TiNi5As (P4/mmm) was studied in r2SCAN, where its shear modulus of elasticity equals 66.8 GPa, its Young's modulus equals 179 GPa, its Poisson's ratio (μ) equals 0.34, its crystal density equals 8.08 g/cm³, its K equals 187 GPa and its Ranganathan–Ostoja-Starzewski anisotropy index equals 0.58. Within r2SCAN, Zr3CoSi3 (C2/m) is found to have a shear modulus of elasticity of 103 GPa and a Young's modulus of 253 GPa. Within r2SCAN, Y6Bi17IrO36 (P1) is found to have a shear modulus of elasticity of 26 GPa and a Young's modulus of 66 GPa. Within r2SCAN+rVV10, BaAgScTe2Se (Cmcm) is found to have a shear modulus of elasticity of 26.5 GPa, a Young's modulus of 67.1 GPa, a Poisson's ratio (μ) of 0.26, a crystal density of 6.08 g/cm³, a K of 47.1 GPa and a Ranganathan–Ostoja-Starzewski anisotropy index of 0.13. Ti2NbSb (P4/mmm) was studied in PBEsol, where its shear modulus of elasticity equals 73 GPa and its Young's modulus equals 187 GPa. Within r2SCAN, YbHgSn (P63mc) is found to have a shear modulus of elasticity of 25.3 GPa, a Young's modulus of 65.6 GPa, a Poisson's ratio (μ) of 0.30, a crystal density of 10.6 g/cm³, a K of 52.6 GPa and a Ranganathan–Ostoja-Starzewski anisotropy index of 0.91. Within r2SCAN, Hf6Zr2N (Fm-3m) is found to have a shear modulus of elasticity of 54.1 GPa, a Young's modulus of 140 GPa, a Poisson's ratio (μ) of 0.30, a crystal density of 11.5 g/cm³, a K of 116 GPa and a Ranganathan–Ostoja-Starzewski anisotropy index of 1.1. Within r2SCAN, TiTaAl6 (P4/mmm) is found to have a shear modulus of elasticity of 109 GPa, a Young's modulus of 254 GPa, a Poisson's ratio (μ) of 0.17, a crystal density of 5.18 g/cm³, a K of 128 GPa and a Ranganathan–Ostoja-Starzewski anisotropy index of 0.29. Hf2CoCu (P4/mmm) was studied in r2SCAN, where its shear modulus of elasticity equals 63.5 GPa, its Young's modulus equals 166 GPa, its Poisson's ratio (μ) equals 0.31, its crystal density equals 12.2 g/cm³, its K equals 142 GPa and its Ranganathan–Ostoja-Starzewski anisotropy index equals 0.18. Within r2SCAN+rVV10, TiSnSe4 (C2/m) is found to have a shear modulus of elasticity of 17.4 GPa, a Young's modulus of 44.6 GPa, a Poisson's ratio (μ) of 0.28, a crystal density of 5.48 g/cm³, a K of 26.8 GPa and a Ranganathan–Ostoja-Starzewski anisotropy index of 3.3. Within r2SCAN, Pb3ZrTi2O9 (Pmm2) is found to have a shear modulus of elasticity of 44 GPa and a Young's modulus of 113 GPa. MgTa2Ir3 (P4/mmm) was studied in r2SCAN, where its shear modulus of elasticity equals 92.0 GPa, its Young's modulus equals 240 GPa, its Poisson's ratio (μ) equals 0.31, its crystal density equals 17 g/cm³, its K equals 205 GPa and its Ranganathan–Ostoja-Starzewski anisotropy index equals 0.28. Within r2SCAN+rVV10, Pd2TeSe6 (P-31m) is found to have a shear modulus of elasticity of 25.6 GPa, a Young's modulus of 67.8 GPa, a Poisson's ratio (μ) of 0.32, a crystal density of 7.00 g/cm³, a K of 58.7 GPa and a Ranganathan–Ostoja-Starzewski anisotropy index of 2.5. Within r2SCAN, Ag3Zn2Ga3 (P-1) is found to have a shear modulus of elasticity of 15.9 GPa, a Young's modulus of 44.2 GPa, a Poisson's ratio (μ) of 0.39, a crystal density of 8.26 g/cm³, a K of 55.2 GPa and a Ranganathan–Ostoja-Starzewski anisotropy index of 5.9. Co21Ga2B6 (Fm-3m) was studied in r2SCAN, where its shear modulus of elasticity equals 88.1 GPa, its Young's modulus equals 235 GPa, its Poisson's ratio (μ) equals 0.34, its crystal density equals 8.53 g/cm³, its K equals 238 GPa and its Ranganathan–Ostoja-Starzewski anisotropy index equals 0.40. Ta2BS (P63/mmc) was studied in r2SCAN, where its shear modulus of elasticity equals 130 GPa, its Young's modulus equals 320 GPa, its Poisson's ratio (μ) equals 0.23, its crystal density equals 12 g/cm³, its K equals 201 GPa and its Ranganathan–Ostoja-Starzewski anisotropy index equals 0.10. Within r2SCAN, KPO2NH (R-3) is found to have a shear modulus of elasticity of 19.5 GPa, a Young's modulus of 49.5 GPa, a Poisson's ratio (μ) of 0.27, a crystal density of 2.49 g/cm³, a K of 35.6 GPa and a Ranganathan–Ostoja-Starzewski anisotropy index of 0.08. Within r2SCAN, Ca2NiRh4Sb3 (P-4m2) is found to have a shear modulus of elasticity of 31.3 GPa, a Young's modulus of 86.0 GPa, a Poisson's ratio (μ) of 0.38, a crystal density of 7.66 g/cm³, a K of 113 GPa and a Ranganathan–Ostoja-Starzewski anisotropy index of 0.32. Within r2SCAN+rVV10, CsYCdSe3 (Cmcm) is found to have a shear modulus of elasticity of 18.0 GPa, a Young's modulus of 44.4 GPa, a Poisson's ratio (μ) of 0.23, a crystal density of 5.09 g/cm³, a K of 25.7 GPa and a Ranganathan–Ostoja-Starzewski anisotropy index of 0.90. Experiment gives it a density of 5.114 g/cm³ (orthorhombic, 153 K, calculated from X-ray cell). Within r2SCAN, PtAuGa2 (Pmc21) is found to have a shear modulus of elasticity of 44.3 GPa, a Young's modulus of 119 GPa, a Poisson's ratio (μ) of 0.34, a crystal density of 13.2 g/cm³, a K of 124 GPa and a Ranganathan–Ostoja-Starzewski anisotropy index of 1.4. Ti3Zn4Al5 (Pmmm) was studied in PBEsol, where its shear modulus of elasticity equals 85 GPa and its Young's modulus equals 205 GPa. Within r2SCAN+rVV10, TaIrSi (Pnma) is found to have a shear modulus of elasticity of 143 GPa and a Young's modulus of 367 GPa. Sc4Mg5Ni2 (P2/m) was studied in r2SCAN, where its shear modulus of elasticity equals 21.0 GPa, its Young's modulus equals 55.4 GPa, its Poisson's ratio (μ) equals 0.32, its crystal density equals 2.98 g/cm³, its K equals 51.2 GPa and its Ranganathan–Ostoja-Starzewski anisotropy index equals 1.7. Within r2SCAN, Ca2Nb2O7 (C2/m) is found to have a shear modulus of elasticity of 30.4 GPa, a Young's modulus of 82.1 GPa, a Poisson's ratio (μ) of 0.35, a crystal density of 3.57 g/cm³, a K of 87.2 GPa and a Ranganathan–Ostoja-Starzewski anisotropy index of 1.6. Measurements on Ca2Nb2O7 (phase not stated) find a density of 4.39 g/cm³. Within r2SCAN, W2Ir2PtB5 (Imm2) is found to have a shear modulus of elasticity of 163 GPa and a Young's modulus of 416 GPa. Within r2SCAN, MgB2C2 (Cmce) is found to have a shear modulus of elasticity of 112 GPa and a Young's modulus of 274 GPa. CaCu2Au4 (I4/mmm) was studied in r2SCAN, where its shear modulus of elasticity equals 23 GPa and its Young's modulus equals 65 GPa. Within r2SCAN, InGaO2 (Ima2) is found to have a shear modulus of elasticity of 36 GPa and a Young's modulus of 91 GPa. CsTbSiS4 (P212121) was studied in r2SCAN+rVV10, where its shear modulus of elasticity equals 15.1 GPa, its Young's modulus equals 38.5 GPa, its Poisson's ratio (μ) equals 0.27, its crystal density equals 4.02 g/cm³, its K equals 27.9 GPa and its Ranganathan–Ostoja-Starzewski anisotropy index equals 1.1. As measured, CsTbSiS4 (orthorhombic) has a density of 3.966 g/cm³ (X-ray density). VCuGaAl (Pmmm) was studied in r2SCAN, where its shear modulus of elasticity equals 90.9 GPa, its Young's modulus equals 227 GPa, its Poisson's ratio (μ) equals 0.25, its crystal density equals 6.57 g/cm³, its K equals 149 GPa and its Ranganathan–Ostoja-Starzewski anisotropy index equals 0.12. Cs2NpF6 (P-3m1) was studied in r2SCAN, where its shear modulus of elasticity equals 11.3 GPa, its Young's modulus equals 29.2 GPa, its Poisson's ratio (μ) equals 0.29, its crystal density equals 5.46 g/cm³, its K equals 23.1 GPa and its Ranganathan–Ostoja-Starzewski anisotropy index equals 0.34. Mo2Ir2PtB5 (Imm2) was studied in r2SCAN, where its shear modulus of elasticity equals 156 GPa, its Young's modulus equals 398 GPa, its Poisson's ratio (μ) equals 0.27, its crystal density equals 12.8 g/cm³, its K equals 292 GPa and its Ranganathan–Ostoja-Starzewski anisotropy index equals 0.06.